## VZrCN (space group P4/mmm)
GGA-PBE results
remark: doubtful
conventional cell volume: 43.86 Å³
number of formula units Z: 1

## monoclinic CrPS4 (space group C2/m)
rev-vdW-DF2 results
volume of the unit cell: 477.0 Å³
number of formula units Z: 4
volume per atom: 19.88 Å³

## tetragonal Co5Al4Ge (space group P4/mmm)
r²SCAN results
unit cell volume: 114.5 Å³
number of atoms in the cell: 10

## Ge3Sn (space group P-4m2)
GFN1-xTB (tight binding) results
conventional cell volume (4 atoms): 104.3 Å³